First-principles data

At the DFT (r2SCAN) level, Sc3Pd2 (P4/mmm) shows a ρ × λ (worst axis) of 120 ×10⁻¹⁶ Ω m². According to DFT (r2SCAN), Zr4TaIn3 (I4/mmm) (remark: metallic, and in good metals electrons carry most of the heat) has a K/G of 2.98, a longitudinal elastic wave velocity (vl) of 4.34 km/s, a transverse wave speed cT of 2.09 km/s, a Debye sound velocity vD of 2.35 km/s, a Debye temperature (ΘD) of 251 K and a minimal lattice thermal conductivity (k_min) of 0.61 W/(m K). At the r2SCAN+rVV10 level, F-43m LiZnN(110) on R3m BaTiO3(11-20), fit 2 shows an ideal work of separation (W_sep) of 1.24 J m-2, a shortest nearest-neighbour distance across the interface of 1.82 Å and a potential step due to the interface dipole of 0.504 eV. At the DFT (r2SCAN) level, Sc4MgGa3 (R-3m) shows an Im ε_inter at ħω = 3 eV of 11 and an Im ε_inter at ħω = 5 eV of 8.3. According to BLYP+D3, NaLiZnS2 (P3m1) (-0.75% biaxial strain in the (0001) plane) has an average volume per atom of 18.0 A^3/atom. According to DFT (r2SCAN), La2NiPt3Si4 (P-4m2) has a G-modulus of 59.3 GPa, an elastic modulus of 157 GPa, a Poisson's coefficient ν of 0.32, a volumetric mass density of 9.61 g/cm^3, a K of 147 GPa and an elastic anisotropy (universal index) of 0.57. According to r2SCAN+rVV10, K2NaBP2 (C2/m) has an effective mass mn* for electrons 10° away from the a axis of 0.80 m_e, an effective electron mass in the b direction of 1.8 m_e and an electron effective mass me* at 10° from the (001) normal of 4.3 m_e. According to DFT (r2SCAN), ordered Ga0.5Al0.5P (R3m) has a Fröhlich coupling constant αh of 0.30 and a Fröhlich coupling constant αe of 0.24. At the r2SCAN with HSE06 band edges level, a N antisite on the W site (N(W)) in ZnWN2 (P63/mmc) shows an acceptor ionization energy (0/−) of 0.01 eV, a (0/−) defect level below the bottom of the conduction band of 0.95 eV, a (−/2−) defect level above the top of the valence band of 0.10 eV, a (−/2−) defect level below the bottom of the conduction band of 0.86 eV, a (2−/3−) defect level above the top of the valence band of 0.45 eV and a (2−/3−) defect level below the bottom of the conduction band of 0.51 eV. According to DFT (r2SCAN), Sr4Al5Sn (Amm2) (on the lattice of Sr4Al5Ga) has a B0 of 42 GPa. According to DFT (PBEsol), Co2NiIn3 (C2/m) (remark: without LO-TO splitting) has a highest Γ-point phonon frequency of 227 cm^-1. According to the study of a defect (r2SCAN, against HSE06's band edges), an Ag interstitial (Ag(i)) in ordered CdSe0.75S0.25 (Pmn21) has a defect formation energy for a midgap Fermi level, minimized over the allowed atomic chemical potentials of 0.59 eV and an interstitial formation energy at mid-gap (elemental reference) of 0.59 eV. According to DFT (r2SCAN), K3Sc3SnS8 (R-3m) (at 600 K) has an intragrain lattice thermal conductivity along a for a grain size of 100 nm of 1.5 W/(m K), a lattice thermal conductivity along the b axis within a single 100 nm grain of 1.5 W/(m K) and a κL ∥ c (within one 100 nm grain) of 0.74 W/(m K). According to DFT (r2SCAN), Pd8Bi2As (P4/mmm) (remark: metallic, and in good metals electrons carry most of the heat) has a K/G of 5.35, a longitudinal elastic wave velocity (vl) of 3.86 km/s, a transverse wave speed cT of 1.49 km/s, a Debye sound velocity vD of 1.69 km/s, a Debye temperature (ΘD) of 196 K and a minimal lattice thermal conductivity (k_min) of 0.57 W/(m K). According to PBE0, Ag2MgSnCl6 (R3) has a lowest zone-centre optic mode frequency (negative when imaginary) of 23.95 cm^-1. At the DFT (r2SCAN) level, Ca2Ni3SnGe (Pmma) shows a stiffness matrix element C11 of 101 GPa, a stiffness matrix element C12 of 55.6 GPa, a stiffness matrix element C13 of 62.7 GPa, a stiffness matrix element C22 of 167 GPa, a stiffness matrix element C23 of 38.9 GPa and a stiffness matrix element C33 of 118 GPa. According to DFT (r2SCAN), CaY5Mg4 (P4/mmm) has a stiffness matrix element C11 of 58.2 GPa, a stiffness matrix element C12 of 28.9 GPa, a stiffness matrix element C13 of 31.3 GPa, a stiffness matrix element C33 of 49.0 GPa, a stiffness matrix element C44 of 38.1 GPa and a stiffness matrix element C66 of 38.9 GPa. At the r2SCAN+rVV10 shifted to the HSE06 gap level, C9H13CuN4S4 (P-1) shows a theoretical absorption threshold measured from the band-gap energy of 0.05 eV and an ideal PCE at 0.5 μm absorber thickness (direct transitions only) of 24.0 %. At the r2SCAN + SOC level, holes in SrGaF5 (C2/c) (remark: The holes are so heavy that they may hop rather than move in bands, which the calculation assumes) shows a Seebeck coefficient α for a doping density of 1e+18/cm³ at 600 K of 878 μV K⁻¹, a Seebeck coefficient α for a doping density of 1e+19/cm³ at 600 K of 679 μV K⁻¹, a Seebeck coefficient α for a doping density of 1e+20/cm³ at 600 K of 481 μV K⁻¹ and a Seebeck coefficient α for a doping density of 1e+21/cm³ at 600 K of 283 μV K⁻¹. According to r2SCAN+U, Bi17W3O34 (P1) has an average Bader charge of Bi of 1.93 e, an average Bader charge of W of 3.02 e and an average Bader charge of O of -1.23 e. According to DFT (r2SCAN), BaLaNi2P2 (P-3m1) has an average Bader charge of Ba of 1.23 e, an average Bader charge of La of 1.58 e, an average Bader charge of Ni of -0.23 e and an average Bader charge of P of -1.18 e. According to SevenNet-l3i5 (machine-learned potential), Y2BiO2 (I4/mmm) (+2.4% biaxial strain in the (100) plane) has a lowest zone-centre optic mode frequency (negative when imaginary) of 51.91 cm^-1. At the r2SCAN+rVV10 shifted to the HSE06 gap level, RbNaPtCl6 (P312) shows a no(589 nm) of 1.84 and a refractive index nc at 589 nm of 1.83. At the DFT (r2SCAN) level, WNiRhPt (I-4m2) shows a theoretical VBM–CBM gap of 0.00 eV. At the r2SCAN+rVV10 level, RbAuSe (Cmcm) shows a theoretical widest band gap in the vicinity of the Fermi level of 2.104 eV and a theoretical energy gap between occupied and unoccupied states of 2.104 eV. According to DFT (r2SCAN), La2CoSn2 (C2/m) has a G-modulus of 31.4 GPa, an elastic modulus of 77.6 GPa, a Poisson's coefficient ν of 0.24, a volumetric mass density of 6.94 g/cm^3 and a K of 43.1 GPa. At the r2SCAN+rVV10 shifted to the HSE06 gap level, Ca(SCN)2·4H2O (P3221) shows a no(589 nm) of 1.76 and a refractive index nc at 589 nm of 1.73. According to DFT (r2SCAN), C12H10ClIN2 (P-1) has a r2SCAN band gap without spin-orbit coupling of 1.83 eV. According to DFT (r2SCAN), HfNb4C4N (I4/mmm) has a B0 of 297 GPa. At the DFT (r2SCAN) level, chromium gallium carbide (R3m) shows a lowest zone-centre optic mode frequency (negative when imaginary) of 125.9 cm^-1. At the r2SCAN with HSE06 band edges level, O-site Cl (Cl(O)) in Lu2WO6 (P2/c) (site 4g at 0.35 0.03 0.07) (remark: further charges may be stable) shows a (+/0) defect level above the top of the valence band of 3.85 eV. At the DFT (r2SCAN) level, Ba2Cu3AlGe4 (P-4m2) shows an Im ε_inter at ħω = 0.5 eV of 57, an Im ε_inter at ħω = 0.75 eV of 26, an Im ε_inter at ħω = 1 eV of 16, an Im ε_inter at ħω = 1.25 eV of 13, an Im ε_inter at ħω = 1.5 eV of 11 and an Im ε_inter at ħω = 2 eV of 10.